Calculated properties

According to rVV10, GeS2 (Ibam) has a cell volume (Z = 4) of 311.0 Å³.

According to GGA-PBEsol, rhombohedral CaCu4As2 (R-3m) has a volume of the unit cell (hexagonal axes) of 325.8 Å³ and a number of formula units Z of 3.